DFT results

| Crystal | Symmetry | Theory | Result |
|---|---|---|---|
| NaAgMnCl4 | P2/m | r²SCAN+U+rVV10 | unit cell volume 163.9 Å³; number of atoms in the cell 7 |
| monoclinic MgHg₃Ge₂Se₈ | C2 | optB88-vdW | unit cell volume 779.5 Å³; number of formula units Z 2 |
| tetragonal YbPd₂Pt | P4/mmm | GGA-PBEsol | unit cell volume 65.85 Å³; number of atoms in the cell 4 |
| orthorhombic Li₂Se | Pnma | HSE | unit cell volume 198.8 Å³; number of atoms in the cell 12 |
| zincblende GaBi | - | r²SCAN+D4 | unit cell volume 252.9 Å³; number of atoms in the cell 8; volume per atom 31.61 Å³ |
| tetragonal TiZn₂Ge | P4/mmm | GGA-PBE | unit cell volume (4 atoms) 60.62 Å³ |
| cubic NiFe | Pm3̄m | MEAM (force field) | unit cell volume (Z = 1) 23.23 Å³ |
| wurtzite CdTe | - | r²SCAN | unit cell volume 141.1 Å³; number of formula units Z 2; volume per atom 35.28 Å³ |
| rhombohedral TlAsF₆ | R3̄ | r²SCAN | unit cell volume (hexagonal axes, 24 atoms) 363.6 Å³; volume per atom 15.15 Å³ |
| CrSn2 | I4/mmm | optB88-vdW | unit cell volume 115.0 Å³; number of formula units Z 2 |
| cubic LiBC₄N₄ | P4̄3m | HSE | unit cell volume (Z = 1) 166.7 Å³ |
| cubic Co₂₁Ga₂B₆ | Fm3̄m | r²SCAN | unit cell volume 1123 Å³; number of atoms in the cell 116; volume per atom 9.680 Å³ |
| Sn2Ge2STe3 | R3m | GGA-PBEsol | unit cell volume (hexagonal axes, 24 atoms) 641.3 Å³; volume per atom 26.72 Å³ |
| Zn3Cd3SSe5 | P3m1 | GGA-PBEsol | unit cell volume (12 atoms) 296.1 Å³ |
| cubic Cd₄As₂Br₃ | Pa3̄ | revPBE+D3 | unit cell volume 1974 Å³; number of formula units Z 8 |
| tetragonal IrCoAl₂ | I4/mmm | MS2 | unit cell volume (16 atoms) 198.9 Å³ |
| trigonal GaGeSb | P3̄m1 | MS1 | unit cell volume 161.9 Å³; number of atoms in the cell 6 |
| tetragonal AgCuAl₂Te₄ | I4̄2m | GGA-PBEsol | unit cell volume 453.6 Å³; number of formula units Z 2 |
| MgHg2ZnTe4 | P-4m2 | GGA-PBEsol | unit cell volume 259.5 Å³; number of formula units Z 1 |
| KLaSn2O6 | P4/mmm | GGA-PBEsol | unit cell volume (Z = 1) 134.0 Å³; volume per atom 13.40 Å³ |
| tetragonal PbTiO₂S | P4mm | SevenNet-l3i5 (machine-learned potential) | unit cell volume 85.95 Å³; number of formula units Z 1 |
| rutile NiF2 | P42/mnm | r²SCAN | unit cell volume 66.06 Å³; number of formula units Z 2 |
| monoclinic CsRbSb₂O₄ | C2 | r²SCAN | unit cell volume 365.4 Å³; number of formula units Z 2; volume per atom 22.84 Å³ |
| tetragonal Sc₂Zr₂Au | I4/mmm | r²SCAN | unit cell volume (10 atoms) 218.9 Å³ |
| tetragonal Ba₂CuInO₃S | P4/nmm | optB88-vdW | unit cell volume 287.4 Å³; number of atoms in the cell 16 |
| Li2Mg5B4N8 | I222 | r²SCAN | unit cell volume 524.8 Å³; number of formula units Z 2 |
| trigonal PrAlSi₂ | P3̄m1 | r²SCAN | unit cell volume 169.4 Å³; number of formula units Z 2 |
| trigonal HgMgSeTe | P3m1 | GGA-PBEsol | unit cell volume 246.6 Å³; number of atoms in the cell 8; volume per atom 30.83 Å³ |
| Sb2TeS2 | P2/c | optB86b-vdW | unit cell volume (10 atoms) 279.1 Å³ |
| Hg2GaTaO6 | R-3 | r²SCAN+rVV10 | unit cell volume (hexagonal axes) 347.4 Å³; number of formula units Z 3 |
| tsumoite (BiTe) | - | r²SCAN+rVV10 | unit cell volume 419.2 Å³; number of formula units Z 6 |
| YV3O6 | C2/m | r²SCAN | unit cell volume 236.0 Å³; number of formula units Z 2; volume per atom 11.80 Å³ |